At the r2SCAN level, VMo2B4 (space group Immm, no. 71) shows an interband ε2 (3 eV) of 12 and an interband ε2 (5 eV) of 13. At the r2SCAN+rVV10 level, C4H16As2N2O8 (space group P2_1/c, no. 14) shows a field gradient Vzz (As) of -8.77 ×10²¹ V/m², a field gradient's asymmetry (As) of 0.88, a quadrupole coupling size (As) of 65.9 MHz, a highest NQR line (As) of 37.0 MHz, a field gradient Vzz (N) of -3.21 ×10²¹ V/m² and a field gradient's asymmetry (N) of 0.85. According to HSE06, Ba2TbInS5 (space group Cmc21) (remark: 4f levels left out) has a calculated least direct gap of 2.70 eV. According to r2SCAN, Dy4FeGa12 (space group Im-3m, no. 229) (remark: 4f moments left out) has a log moment slope with log volume of 1.15 and a hydrostatic bulk modulus of 84.6 GPa. According to r2SCAN+U, Na2Cu2Si4O11 (space group P-1) has a largest spin moment within a sphere of 0.74 μB. At the r2SCAN+rVV10 level, ordered Mg0.5Zn0.5Se (space group I-42d, no. 122) shows an energy above hull of 25 meV/atom, a cohesive energy of 3.35 eV/atom and a density of 4.25 g/cm³. At the r2SCAN+U level, CoMoO3(SeO3)·H2O (space group P-1, no. 2) (remark: without LO-TO splitting) shows a highest zone-center phonon of 3433 cm-1. At the r2SCAN level, BaPd2Ga (space group P6_3/mmc, no. 194) shows a nearest neighbours (Pd–Ga) of 2.60 Å and a nearest neighbours (Ba–Pd) of 3.29 Å.